First-principles data

[DFT (PBE)] GaAlNAs (#156): volume of the conventional unit cell (Z = 1) = 68.44 Å³
[DFT (PBEsol)] VPt2 (Cmcm): unit cell volume = 170.7 Å³, number of atoms in the cell = 12, volume per atom = 14.22 Å³
[DFT (PBE)] La3Mn2I (P-62m): cell volume V (6 atoms) = 189.0 Å³
[r2SCAN meta-GGA] AgPdAsO6 (#163): unit-cell volume = 197.6 Å³, number of formula units Z = 2
[DFT (PBEsol)] In3GaNAs3 (#25): cell volume = 184.5 Å³, number of atoms in the cell = 8
[r2SCAN meta-GGA] Sn3Pb2Si (P3m1): cell volume (12 atoms) = 415.2 Å³
[r2SCAN meta-GGA] ordered Si0.25Ge0.75O2 (#81): cell volume V = 187.3 Å³, number of atoms in the cell = 12, volume per atom = 15.61 Å³
[SevenNet-0 (machine-learned potential)] HfWN2 (#164): unit cell volume = 42.64 Å³, number of atoms in the cell = 4